DFT results

TiPt₄Al₃ (space group I4/mmm, #139) by GGA-PBEsol → unit cell volume 234.5 Å³, number of formula units Z 2
LaYMn4Si4 (space group P4/mmm) by r²SCAN → unit cell volume (Z = 1) 176.6 Å³
Y₂NbRu₂ (space group Fdd2, #43) by r²SCAN → unit cell volume (40 atoms) 855.6 Å³
K2ZnSe2 (space group Ibam) by GGA-PBEsol → unit cell volume (20 atoms) 574.3 Å³, volume per atom 28.72 Å³
La₃BiO (space group Pm3̄m, #221) by r2SCAN+rVV10 → unit cell volume (Z = 1) 128.8 Å³
Sr2ZnO3 (space group Immm) by GGA-PBEsol → unit cell volume 175.8 Å³, number of formula units Z 2
Ni₄Ag₃ (space group I4/mmm, #139) by PET-OMat-S (machine-learned potential) → unit cell volume (Z = 2) 191.8 Å³
Rb₂TeBrClF₄ (space group P1̄, #2) by r²SCAN → unit cell volume (Z = 2) 447.8 Å³, volume per atom 24.88 Å³
ZnGeO₂ (space group P4/nmm, #129) by DFT-LDA → unit cell volume 101.4 Å³, number of formula units Z 2
HfVNb₂N₂ (space group Amm2, #38) by GGA-PBEsol → unit cell volume (12 atoms) 156.5 Å³
Ca₃SiO₅ (space group R3̄, #148) by r²SCAN → unit cell volume (hexagonal axes, 54 atoms) 901.3 Å³, volume per atom 16.69 Å³
Cr₆AgSe₈ (space group R3̄, #148) by GGA-PBEsol → unit cell volume (hexagonal axes) 776.4 Å³, number of atoms in the cell 45, volume per atom 17.25 Å³
rock-salt SrS (space group Fm-3m) by DFT-LDA → unit cell volume 207.0 Å³, number of formula units Z 4, volume per atom 25.87 Å³
SrPb₄S₅ (space group Immm, #71) by HSE → unit cell volume 535.4 Å³, number of atoms in the cell 20, volume per atom 26.77 Å³
Ti₂O₃ (space group C2/c, #15) by r2SCAN+U → unit cell volume (20 atoms) 216.8 Å³
BaCuZn2 (space group R-3m) by r²SCAN → unit cell volume (hexagonal axes, 12 atoms) 281.1 Å³
Ca₂IrSi₂ (space group P4/mbm, #127) by r²SCAN → unit cell volume (10 atoms) 193.7 Å³, volume per atom 19.37 Å³
TaW₄Ru₃ (space group P4/mmm, #123) by r²SCAN → unit cell volume (Z = 1) 123.0 Å³, volume per atom 15.38 Å³
In₂Ga₃AsP₄ (space group R3m, #160) by PET-OMat-S+D3(BJ) (machine-learned potential) → unit cell volume (hexagonal axes) 685.3 Å³, number of formula units Z 3
CoPtIr2Si4 (space group Pm) by PET-OMat-S (machine-learned potential) → unit cell volume (Z = 1) 113.1 Å³
Ni2OsTe6 (space group P-31m) by DFT-LDA → unit cell volume 199.7 Å³, number of formula units Z 1
InBiTa₂O₈ (space group I4̄, #82) by GAM → unit cell volume (24 atoms) 316.2 Å³
La₃AgSnS₇ (space group P6₃, #173) by HSE06+D3 → unit cell volume 541.0 Å³, number of formula units Z 2
CaTe (space group P6₃/mmc, #194) by r²SCAN → unit cell volume (Z = 2) 131.8 Å³
LiHg₂GaTe₄ (space group I4̄, #82) by r2SCAN+rVV10 → unit cell volume 509.1 Å³, number of formula units Z 2
La₂Ta₃NbRu₆ (space group I4mm, #107) by HSE03 → unit cell volume 432.1 Å³, number of formula units Z 2, volume per atom 18.01 Å³
Sc₂SbTe (space group P6̄m2, #187) by r²SCAN → unit cell volume (Z = 1) 103.7 Å³
CaTa₂O₆ (space group C2/m, #12) by GGA-PBEsol → unit cell volume (Z = 2) 246.9 Å³
LuRhF6 (space group R-3) by B3LYP+SOC → unit cell volume (hexagonal axes) 405.9 Å³, number of formula units Z 3
Be₂Si (space group Fm3̄m, #225) by GGA-PBEsol → unit cell volume 145.3 Å³, number of atoms in the cell 12
fluorite-type SnO₂ (space group Fm3̄m, #225) by SevenNet-0 (machine-learned potential) → unit cell volume (Z = 4) 136.3 Å³
Cu16Cd7PdSi8Te8S24 (space group Cm) by r2SCANh → unit cell volume (128 atoms) 2684 Å³